Simulation summary

With r2SCAN+U, we obtain for Cl<sub>4</sub>F<sub>2</sub>K<sub>2</sub>Pu (space group P-1, No. 2) an opposite-spin valence band edge below the VBM of 0.40 eV and an energy of the other spin channel's band edge above the conduction band minimum of 0.99 eV.